Calculations on La4Ni2Cu5 (space group P2/m, No. 10) with DFT-r2SCAN yield an electronic density of states at the Fermi level N(EF) of 0.68 per eV per atom. Calculations on Ti6AuC4 (space group Cmcm, No. 63) with DFT-r2SCAN yield an electronic density of states at the Fermi level N(EF) of 0.36 per eV per atom. Calculations on La2Pd6B (space group P-3m1) with DFT-r2SCAN yield an electronic density of states at the Fermi level N(EF) of 0.23 per eV per atom. Calculations on Pd4CuAl (space group Cmmm, No. 65) with DFT-r2SCAN yield an electronic density of states at the Fermi level N(EF) of 0.32 per eV per atom. Calculations on Sr2Pt5Ga4 (space group Fmmm, No. 69) with DFT-r2SCAN yield an electronic density of states at the Fermi level N(EF) of 0.30 per eV per atom. Calculations on La2CuSnSe5 (space group Cmc2_1, No. 36) with r²SCAN+rVV10 yield an electronic density of states at the Fermi level N(EF) of 0.31 per eV per atom. Calculations on Nb2PtZn3 (space group P63/mmc) with DFT-r2SCAN yield an electronic density of states at the Fermi level N(EF) of 0.63 per eV per atom. With DFT-r2SCAN, we obtain for Sr4ZnSn8 (space group Pmm2, No. 25) an electronic density of states at the Fermi level N(EF) of 0.42 per eV per atom. Calculations on Zr2Cr4Zn3C3 (space group C2/c, No. 15) with DFT-r2SCAN yield an electronic density of states at the Fermi level N(EF) of 0.41 per eV per atom. Calculations on Y5Cr2C7 (space group Cmmm, No. 65) with DFT-r2SCAN yield an electronic density of states at the Fermi level N(EF) of 0.29 per eV per atom. Calculations on CrNiPd3 (space group C2/c, No. 15) with DFT-r2SCAN yield an electronic density of states at the Fermi level N(EF) of 1.01 per eV per atom. Calculations on VRh4Zn2Ga (space group P4/mmm, No. 123) with DFT-r2SCAN yield an electronic density of states at the Fermi level N(EF) of 0.31 per eV per atom. Calculations on ErGa (space group Cmcm, No. 63) with DFT-r2SCAN yield an electronic density of states at the Fermi level N(EF) of 0.54 per eV per atom. Calculations on Sc7S (space group Cmcm, No. 63) with DFT-r2SCAN yield an electronic density of states at the Fermi level N(EF) of 0.75 per eV per atom. With DFT-r2SCAN, we obtain for In4SnBi (space group Pmma) an electronic density of states at the Fermi level N(EF) of 0.43 per eV per atom. Calculations on La2IrZn3Ga4 (space group P-4m2, No. 115) with DFT-r2SCAN yield an electronic density of states at the Fermi level N(EF) of 0.49 per eV per atom. With DFT-r2SCAN, we obtain for Y2PdPt4Al3 (space group P-4m2, No. 115) an electronic density of states at the Fermi level N(EF) of 0.37 per eV per atom. With r²SCAN+rVV10, we obtain for CoNSe (space group C2/m, No. 12) an electronic density of states at the Fermi level N(EF) of 0.42 per eV per atom. Calculations on Ac2RhCl (space group R-3m) with r²SCAN+rVV10 yield an electronic density of states at the Fermi level N(EF) of 0.19 per eV per atom. Calculations on PtRhO2 (space group R-3m, No. 166) with DFT-r2SCAN yield an electronic density of states at the Fermi level N(EF) of 0.092 per eV per atom. Calculations on Ba3Mg2Zn4 (space group C2/m, No. 12) with DFT-r2SCAN yield an electronic density of states at the Fermi level N(EF) of 0.61 per eV per atom. With DFT-r2SCAN, we obtain for La3AlGe (space group Fmmm, No. 69) an electronic density of states at the Fermi level N(EF) of 0.55 per eV per atom. With DFT-r2SCAN, we obtain for ZrIn3 (space group I4/mmm, No. 139) an electronic density of states at the Fermi level N(EF) of 0.28 per eV per atom. Calculations on TiPt8Cu2 (space group C2/m, No. 12) with DFT-r2SCAN yield an electronic density of states at the Fermi level N(EF) of 0.78 per eV per atom.